Computed values

* Eu3Sb5O12 in I-43m, #217, europium-151 Mössbauer spectra: r²SCAN isomer shift (IS) at the Eu site relative to EuF3 1.2 mm/s
* Ag2EuKTe4 in P4mm, #99, europium-151 Mössbauer spectra: r2SCAN+rVV10 isomer shift (IS) at the Eu site relative to EuF3 -11.1 mm/s, quadrupolar coupling constant at the Eu nucleus 3.21 mm/s, principal EFG component Vzz at the Eu site 2.55 ×10²¹ V/m², asymmetry parameter η of the Eu EFG tensor 0.00
* EuLi2SiSe4 in I-42m, #121, europium-151 Mössbauer spectra: r²SCAN isomer shift (IS) at the Eu site relative to EuF3 -13.9 mm/s, quadrupolar coupling constant at the Eu nucleus -3.64 mm/s, principal EFG component Vzz at the Eu site -2.89 ×10²¹ V/m², asymmetry parameter η of the Eu EFG tensor 0.00
* RuEu6O12 in R-3, #148, europium-151 Mössbauer spectra: r²SCAN isomer shift (IS) at the Eu site relative to EuF3 2.1 mm/s